Simulation summary

compound	symmetry	theory	result
cubic barium zirconium iridium oxide Ba2ZrIrO6	Fm-3m, #225	r2SCAN meta-GGA	magnetic transition temperature from mean-field theory (MFT) 342 K; θCW 342 K; energy span of the magnon dispersion 247 meV
tetragonal rubidium manganese phosphide RbMnP	P4/nmm, #129	r2SCAN meta-GGA	magnetic transition temperature from mean-field theory (MFT) 1180 K; θCW -2280 K; energy span of the magnon dispersion 136 meV; lowest magnon velocity 13 km s⁻¹